Simulation summary

InCu2Y2 [P4/mbm]
functional: r2SCAN meta-GGA
isochoric heat capacity (50 K): 53.5 J/(mol K)
isochoric heat capacity (100 K): 96.5 J/(mol K)
isochoric heat capacity (200 K): 116.5 J/(mol K)
isochoric heat capacity (298 K): 121.0 J/(mol K)
isochoric heat capacity (600 K): 124.0 J/(mol K)
isochoric heat capacity (1000 K): 124.5 J/(mol K)

Al2Sr3Si2 [Immm]
functional: r2SCAN meta-GGA
isochoric heat capacity (50 K): 52.5 J/(mol K)
isochoric heat capacity (100 K): 108.5 J/(mol K)
isochoric heat capacity (200 K): 149.8 J/(mol K)
isochoric heat capacity (298 K): 162.4 J/(mol K)
isochoric heat capacity (600 K): 171.5 J/(mol K)
isochoric heat capacity (1000 K): 173.6 J/(mol K)

α-arsenic(III) telluride (As2Te3)
functional: r2SCAN+rVV10
isochoric heat capacity (50 K): 63.0 J/(mol K)
isochoric heat capacity (100 K): 100.0 J/(mol K)
isochoric heat capacity (200 K): 117.5 J/(mol K)
isochoric heat capacity (298 K): 121.5 J/(mol K)
isochoric heat capacity (600 K): 124.0 J/(mol K)
isochoric heat capacity (1000 K): 124.5 J/(mol K)
experimental value: heat capacity 127.93 J/(mol K) (298 K)

lithium bitartrate (C4H5LiO6) [P21]
functional: r2SCAN+rVV10
isochoric heat capacity (50 K): 34 J/(mol K)
isochoric heat capacity (100 K): 72 J/(mol K)
isochoric heat capacity (200 K): 126 J/(mol K)
isochoric heat capacity (298 K): 173 J/(mol K)
isochoric heat capacity (600 K): 267 J/(mol K)
isochoric heat capacity (1000 K): 325 J/(mol K)

rock-salt LiCl [Fm-3m]
functional: r2SCAN meta-GGA
isochoric heat capacity (50 K): 9.4 J/(mol K)
isochoric heat capacity (100 K): 27.8 J/(mol K)
isochoric heat capacity (200 K): 42.0 J/(mol K)
isochoric heat capacity (298 K): 46.0 J/(mol K)
isochoric heat capacity (600 K): 48.8 J/(mol K)
isochoric heat capacity (1000 K): 49.6 J/(mol K)
experimental value: heat capacity 48.1 J/(mol K) (300 K)

Hf2FePtBi2 [I-42d]
functional: r2SCAN meta-GGA
isochoric heat capacity (50 K): 57.6 J/(mol K)
isochoric heat capacity (100 K): 108.6 J/(mol K)
isochoric heat capacity (200 K): 136.8 J/(mol K)
isochoric heat capacity (298 K): 143.4 J/(mol K)
isochoric heat capacity (600 K): 148.2 J/(mol K)
isochoric heat capacity (1000 K): 149.4 J/(mol K)

scandium sesquiselenide (Sc2Se3) [R-3]
functional: r2SCAN meta-GGA
isochoric heat capacity (50 K): 36.0 J/(mol K)
isochoric heat capacity (100 K): 80.5 J/(mol K)
isochoric heat capacity (200 K): 110.0 J/(mol K)
isochoric heat capacity (298 K): 117.5 J/(mol K)
isochoric heat capacity (600 K): 123.0 J/(mol K)
isochoric heat capacity (1000 K): 124.0 J/(mol K)

enstatite (magnesium metasilicate) (MgSiO3)
functional: r2SCAN meta-GGA
isochoric heat capacity (50 K): 5.0 J/(mol K)
isochoric heat capacity (100 K): 23.0 J/(mol K)
isochoric heat capacity (200 K): 58.5 J/(mol K)
isochoric heat capacity (298 K): 80.0 J/(mol K)
isochoric heat capacity (600 K): 108.5 J/(mol K)
isochoric heat capacity (1000 K): 118.0 J/(mol K)
experimental value: heat capacity 81.38 J/(mol K) (enstatite, 298 K)

VBiSr2O6 [Cmc21]
functional: r2SCAN meta-GGA
isochoric heat capacity (50 K): 49 J/(mol K)
isochoric heat capacity (100 K): 104 J/(mol K)
isochoric heat capacity (200 K): 168 J/(mol K)
isochoric heat capacity (298 K): 199 J/(mol K)
isochoric heat capacity (600 K): 233 J/(mol K)
isochoric heat capacity (1000 K): 243 J/(mol K)

GaSrH5 [Pnma]
functional: r2SCAN meta-GGA
isochoric heat capacity (50 K): 26.6 J/(mol K)
isochoric heat capacity (100 K): 44.8 J/(mol K)
isochoric heat capacity (200 K): 69.3 J/(mol K)
isochoric heat capacity (298 K): 90.3 J/(mol K)
isochoric heat capacity (600 K): 129.5 J/(mol K)
isochoric heat capacity (1000 K): 152.6 J/(mol K)

Ga6Ca5O14 [Cmc21]
functional: r2SCAN meta-GGA
isochoric heat capacity (50 K): 75 J/(mol K)
isochoric heat capacity (100 K): 210 J/(mol K)
isochoric heat capacity (200 K): 388 J/(mol K)
isochoric heat capacity (298 K): 480 J/(mol K)
isochoric heat capacity (600 K): 578 J/(mol K)
isochoric heat capacity (1000 K): 608 J/(mol K)

CaTe2O5 [P21/c]
functional: r2SCAN meta-GGA
isochoric heat capacity (50 K): 36.8 J/(mol K)
isochoric heat capacity (100 K): 77.6 J/(mol K)
isochoric heat capacity (200 K): 129.6 J/(mol K)
isochoric heat capacity (298 K): 156.8 J/(mol K)
isochoric heat capacity (600 K): 185.6 J/(mol K)
isochoric heat capacity (1000 K): 194.4 J/(mol K)